Computed values

Within r2SCAN, cubic YbPd<sub>3</sub>B [Pm-3m] is found to have a B 2p orbital occupancy per atom of 2.5 and a band center ε_2p − E<sub>F</sub> of occupied B states of -4.42 eV.
monoclinic Ba<sub>3</sub>IrIn [P2<sub>1</sub>/c] was studied in r2SCAN, where its Ba 5p orbital occupancy per atom equals 6.0, its band center ε_5p − E<sub>F</sub> of occupied Ba states equals -14.24 eV, its Ir 5d orbital occupancy per atom equals 8.5, its band center ε_5d − E<sub>F</sub> of occupied Ir states equals -2.14 eV, its In 5s orbital occupancy per atom equals 1.6 and its band center ε_5s − E<sub>F</sub> of occupied In states equals -5.17 eV.
Within r2SCAN, tetragonal La<sub>3</sub>MgAg<sub>2</sub> [P4/mmm] is found to have a La 5d orbital occupancy per atom of 2.4, a band center ε_5d − E<sub>F</sub> of occupied La states of -1.39 eV, a La 4f orbital occupancy per atom of 0.1, a band center ε_4f − E<sub>F</sub> of occupied La states of -1.13 eV, an Ag 4d orbital occupancy per atom of 9.7 and a band center ε_4d − E<sub>F</sub> of occupied Ag states of -5.01 eV.
rhombohedral GeAs<sub>2</sub>Te<sub>4</sub> [R-3m] was studied in r²SCAN+rVV10, where its Ge 4s orbital occupancy per atom equals 1.8, its occupied Ge 4s band center relative to the valence band maximum equals -7.56 eV, its Ge 4p orbital occupancy per atom equals 2.2, its occupied Ge 4p band center relative to the valence band maximum equals -4.17 eV, its As 4s orbital occupancy per atom equals 1.9 and its occupied As 4s band center relative to the valence band maximum equals -10.98 eV.